First-principles data

Q: What does DFT (r2SCAN) give for cubic Cu3Ru4O12 (Im-3, no. 204)?
A: The total spin moment is 7.00 μB/formula unit.

Q: What does r2SCAN+U give for trirutile nickel tantalate?
A: The total spin moment is 0.00 μB/formula unit.

Q: What does DFT (r2SCAN) give for ThPt3 (P63/mmc)?
A: The total spin moment is 0.00 μB/formula unit.

Q: What does r2SCAN+rVV10 give for triclinic Al2Si4O10(O2) (P-1, no. 2)?
A: The total spin moment is 0.00 μB/formula unit.

Q: What does DFT (r2SCAN) give for tetragonal SrCu2Si2 (I4/mmm, no. 139)?
A: The total spin moment is 0.00 μB/formula unit.

Q: What does DFT (r2SCAN) give for cubic TiMnFeSi (F-43m, no. 216)?
A: The total spin moment is 1.0 μB/formula unit.

Task: estimate the DFT (r2SCAN) result for hexagonal PrCuGe (P63/mmc, no. 194) (remark: 4f moments left out).
Answer: total spin moment 0.00 μB/formula unit

Task: estimate the r2SCAN+U+rVV10 result for murdochite-type Ni6MnO8 (remark: the magnetic order is undecided).
Answer: total spin moment 3.0 μB/formula unit

Task: estimate the r2SCAN+U+rVV10 result for orthorhombic BeCo2O4 (Pnma, no. 62).
Answer: total spin moment 0.00 μB/formula unit

Task: estimate the DFT (r2SCAN) result for Dy4MgAl3B16 (Pmm2) (remark: 4f moments left out).
Answer: total spin moment 0.00 μB/formula unit

Q: What does DFT (r2SCAN) give for orthorhombic Y2NiPt2 (Immm, no. 71)?
A: The total spin moment is 0.4 μB/formula unit.

Task: estimate the LDA (VWN) result for L12 Fe3Ga (Pm-3m, no. 221).
Answer: total spin moment 6.72 μB/formula unit

Q: What does DFT (r2SCAN) give for tetragonal MnSb2O4 (P42/mbc, no. 135)?
A: The total spin moment is 0.00 μB/formula unit.

Q: What does r2SCANh give for hexagonal Ca2ZrO3 (P63/mmc, no. 194)?
A: The total spin moment is 0.00 μB/formula unit.

Task: estimate the DFT (r2SCAN) result for CsLiBaPbO4 (Cmc21).
Answer: total spin moment 0.00 μB/formula unit

Q: What does DFT (r2SCAN) give for monoclinic YZn2MoO6 (Pc, no. 7)?
A: The total spin moment is 0.02 μB/formula unit.

Task: estimate the r2SCAN+rVV10 result for AlCl3 (P21/c).
Answer: total spin moment 0.00 μB/formula unit

Task: estimate the DFT (r2SCAN) result for tetragonal LaMnSiF (P4/nbm, no. 125).
Answer: total spin moment 0.00 μB/formula unit

Task: estimate the DFT (r2SCAN) result for tetragonal KYMn2O6 (P4/mmm, no. 123).
Answer: total spin moment 0.00 μB/formula unit

Q: What does DFT (r2SCAN) give for CaPtSi3 (Cmmm)?
A: The total spin moment is 0.00 μB/formula unit.

Q: What does HSEsol give for VTeSe4 (C2/m)?
A: The total spin moment is 1.03 μB/formula unit.

Task: estimate the DFT (r2SCAN) result for MgZr3Rh2 (P4mm).
Answer: total spin moment 1.00 μB/formula unit

Q: What does r2SCAN+U give for monoclinic Sr2Ca2Co3FeO12 (Pm, no. 6)?
A: The total spin moment is 13.0 μB/formula unit.

Task: estimate the DFT (r2SCAN) result for TlNbO4 (C2/c).
Answer: total spin moment 0.00 μB/formula unit